First-principles data

formula; symmetry; functional; shear modulus [GPa]; Young's modulus [GPa]; Poisson ratio; density [g/cm³]; hydrostatic bulk modulus [GPa]; universal anisotropy index
Y5InAl4; P4/mmm; r2SCAN; 33.6; 86.0; 0.28; 4.61; 64.7; 4.3